Compound & Space group & Method & Remark & Result \\
\hline
H4 Ir1 P3 Si1 & Cm & DFT (r2SCAN) & - & volume of the unit cell 217.1 Å³; number of atoms in the cell 18 \\
Ga4 K1 Na3 Te8 & Cc & r2SCAN+rVV10 & - & volume of the unit cell 2036 Å³; number of atoms in the cell 64; volume per atom 31.81 Å³ \\
Ga2 In2 P3 Sb1 & Amm2 & DFT (r2SCAN) & - & volume of the unit cell 400.5 Å³; number of formula units Z 2 \\
MgCd2Cu2O5 & Cm & DFT (PBEsol) & not the ground state & volume of the unit cell (Z = 2) 249.2 Å³ \\
Co1 Ta1 & P21/m & r2SCAN+rVV10 & - & volume of the unit cell (Z = 2) 55.82 Å³ \\
Ag1 K1 O2 & Pmmm & DFT (r2SCAN) & - & volume of the unit cell 62.68 Å³; number of atoms in the cell 4 \\
Cu1 Ga1 S1 Te1 & I212121 & AM05 & - & volume of the unit cell 359.2 Å³; number of atoms in the cell 16 \\
Ba2ScBiO6 & Fm-3m & hybrid DFT (HSE06) & - & volume of the unit cell (Z = 4) 584.9 Å³ \\